Q: What does DFT (r2SCAN) give for monoclinic Fe$_{2}$Rh$_{4}$Ir$_{3}$ (space group C2/m, No. 12)?
A: The elastic constant C$_{46}$ is 2.2 GPa.

Q: What does r²SCAN shifted to the HSE06 gap give for gamma-Ag2WO4 (space group Fd-3m)?
A: The long-wavelength limit of the optical refractive index n$_{∞}$ is 2.08, the optical dielectric constant is 4.32, the refractive index n (λ = 589 nm) is 2.13, the Abbe number V$_{d}$ is 28, the optical absorption edge at 1 μm⁻¹ (direct transitions only) is 4.29 eV and the calculated excess of the optical onset over the energy gap is 0.98 eV.

Task: estimate the DFT (r2SCAN) result for Co-Zr-B-Fe amorphous alloy (17 at.% Zr, 12 at.% B and 7 at.% Fe, balance Co) (remark: a learned potential made the glass).
Answer: ρ 7.962 g/cm^3 and energy of formation ΔE$_{f}$ -0.066 eV/atom

Task: estimate the r²SCAN+rVV10 result for orthorhombic SrYAgTe$_{2}$Se (space group Cmcm, No. 63).
Answer: average self-force constant of Ag 60 N/m, average self-force constant of Sr 48 N/m, average self-force constant of Y 91 N/m, average self-force constant of Te 85 N/m and average self-force constant of Se 93 N/m

Task: estimate the DFT (r2SCAN) result for tetragonal Ga$_{2}$At$_{3}$ (space group I4$_{1}$/amd, No. 141) (+1.5% biaxial strain parallel to (110), zero out-of-plane strain) (remark: without LO-TO splitting).
Answer: highest Γ-point phonon frequency 101 cm⁻¹

Q: What does DFT (r2SCAN) give for orthorhombic BaPt$_{2}$Ga$_{3}$ (space group Cmcm, No. 63)?
A: The real permittivity ε′ at 633 nm is -2.0 and the imaginary relative permittivity (2nk) at 633 nm is 17.

Task: estimate the r²SCAN+rVV10 result for orthorhombic Gd$_{2}$TeSe$_{2}$ (space group Immm, No. 71).
Answer: effective hole mass along the crystallographic c axis 0.36 m₀, hole effective mass along [100] 0.79 m₀ and hole effective mass along [010] 2.0 m₀

Task: estimate the HSE06 + SOC result for holes in triclinic BiMgO(AsO$_{4}$) (space group P-1, No. 2).
Answer: thermoelectric power (TEP) at 300 K with doping of 1e+18 per cubic centimetre 638 uV/K, thermoelectric power (TEP) at 300 K with doping of 1e+19 per cubic centimetre 440 uV/K, thermoelectric power (TEP) at 300 K with doping of 1e+20 per cubic centimetre 248 uV/K and thermoelectric power (TEP) at 300 K with doping of 1e+21 per cubic centimetre 92 uV/K